- Rh3ZnGa2 in P-3m1, trigonal: r2SCAN meta-GGA number of electrons in occupied 4p states per Ga atom 2.2, band center ε_4p − E_F of occupied Ga states -4.30 eV
- NaGe(CO3)(PO4) in P2_1/m, monoclinic: r2SCAN meta-GGA number of electrons in occupied 3p states per P atom 1.1, P 3p-band center vs. VBM (occupied states) -5.57 eV, number of electrons in occupied 2p states per O atom 4.9, O 2p-band center vs. VBM (occupied states) -2.90 eV